First-principles data

| compound | symmetry | method | result |
|---|---|---|---|
| fluorcaphite (Ca4FO12P3Sr) | - | r2SCAN | rms displacement of Sr along c at 298 K 0.067 Å; square root of the mean-square displacement (MSD) of Sr along an axis normal to c at 298 K 0.083 Å; rms displacement of Ca along c at 298 K 0.082 Å; square root of the mean-square displacement (MSD) of Ca along an axis normal to c at 298 K 0.091 Å; rms displacement of P along c at 298 K 0.070 Å; square root of the mean-square displacement (MSD) of P along an axis normal to c at 298 K 0.070 Å |
| Cu2LaO2Se2Y | P4mm | r2SCAN | rms displacement of La along c at 298 K 0.086 Å; square root of the mean-square displacement (MSD) of La along an axis normal to c at 298 K 0.072 Å; rms displacement of Y along c at 298 K 0.083 Å; square root of the mean-square displacement (MSD) of Y along an axis normal to c at 298 K 0.078 Å; rms displacement of Cu along c at 298 K 0.142 Å; square root of the mean-square displacement (MSD) of Cu along an axis normal to c at 298 K 0.156 Å |
| Cu2CdSnTe3Se | Cm | r2SCAN+rVV10 | Cu a-axis RMS displacement at 298 K 0.140 Å; b-axis RMS displacement of Cu at 298 K 0.139 Å; rms displacement of Cu along c at 298 K 0.148 Å; Cd a-axis RMS displacement at 298 K 0.140 Å; b-axis RMS displacement of Cd at 298 K 0.137 Å; rms displacement of Cd along c at 298 K 0.142 Å |
| AsBO3Sr3 | P63/mmc | r2SCAN | rms displacement of Sr along c at 298 K 0.093 Å; square root of the mean-square displacement (MSD) of Sr along an axis normal to c at 298 K 0.089 Å; rms displacement of B along c at 298 K 0.093 Å; square root of the mean-square displacement (MSD) of B along an axis normal to c at 298 K 0.070 Å; rms displacement of As along c at 298 K 0.088 Å; square root of the mean-square displacement (MSD) of As along an axis normal to c at 298 K 0.098 Å |
| BeIn2S4 | I-42m | r2SCAN | rms displacement of Be along c at 298 K 0.103 Å; square root of the mean-square displacement (MSD) of Be along an axis normal to c at 298 K 0.113 Å; rms displacement of In along c at 298 K 0.112 Å; square root of the mean-square displacement (MSD) of In along an axis normal to c at 298 K 0.098 Å; rms displacement of S along c at 298 K 0.104 Å; square root of the mean-square displacement (MSD) of S along an axis normal to c at 298 K 0.105 Å |
| EuF3 | Pnma | r2SCAN | Eu a-axis RMS displacement at 298 K 0.067 Å; b-axis RMS displacement of Eu at 298 K 0.063 Å; rms displacement of Eu along c at 298 K 0.073 Å; F a-axis RMS displacement at 298 K 0.093 Å; b-axis RMS displacement of F at 298 K 0.097 Å; rms displacement of F along c at 298 K 0.100 Å |
| CaNi4O8 | R-3m | r2SCAN+U | rms displacement of Ca along c at 298 K 0.083 Å; square root of the mean-square displacement (MSD) of Ca along an axis normal to c at 298 K 0.097 Å; rms displacement of Ni along c at 298 K 0.088 Å; square root of the mean-square displacement (MSD) of Ni along an axis normal to c at 298 K 0.052 Å; rms displacement of O along c at 298 K 0.092 Å; square root of the mean-square displacement (MSD) of O along an axis normal to c at 298 K 0.067 Å |
| H12Li4N6Zn | C2221 | r2SCAN | N a-axis RMS displacement at 298 K 0.134 Å; b-axis RMS displacement of N at 298 K 0.122 Å; rms displacement of N along c at 298 K 0.132 Å; H a-axis RMS displacement at 298 K 0.212 Å; b-axis RMS displacement of H at 298 K 0.213 Å; rms displacement of H along c at 298 K 0.211 Å |
| MgSb4Te7 | P-3m1 | r2SCAN+rVV10 | rms displacement of Mg along c at 298 K 0.132 Å; square root of the mean-square displacement (MSD) of Mg along an axis normal to c at 298 K 0.118 Å; rms displacement of Sb along c at 298 K 0.140 Å; square root of the mean-square displacement (MSD) of Sb along an axis normal to c at 298 K 0.111 Å; rms displacement of Te along c at 298 K 0.119 Å; square root of the mean-square displacement (MSD) of Te along an axis normal to c at 298 K 0.102 Å |
| In2(N2H6)F8·2H2O | P-1 | r2SCAN+rVV10 | N a-axis RMS displacement at 298 K 0.124 Å; b-axis RMS displacement of N at 298 K 0.114 Å; rms displacement of N along c at 298 K 0.120 Å; H a-axis RMS displacement at 298 K 0.167 Å; b-axis RMS displacement of H at 298 K 0.169 Å; rms displacement of H along c at 298 K 0.184 Å |
| C7H7NO6Zn | C2/c | r2SCAN+rVV10 | Zn a-axis RMS displacement at 298 K 0.105 Å; b-axis RMS displacement of Zn at 298 K 0.101 Å; rms displacement of Zn along c at 298 K 0.132 Å; C a-axis RMS displacement at 298 K 0.093 Å; b-axis RMS displacement of C at 298 K 0.095 Å; rms displacement of C along c at 298 K 0.143 Å |
| Fe6Ge6Ti | P6/mmm | r2SCAN | rms displacement of Ti along c at 298 K 0.079 Å; square root of the mean-square displacement (MSD) of Ti along an axis normal to c at 298 K 0.076 Å; rms displacement of Fe along c at 298 K 0.063 Å; square root of the mean-square displacement (MSD) of Fe along an axis normal to c at 298 K 0.064 Å; rms displacement of Ge along c at 298 K 0.064 Å; square root of the mean-square displacement (MSD) of Ge along an axis normal to c at 298 K 0.077 Å |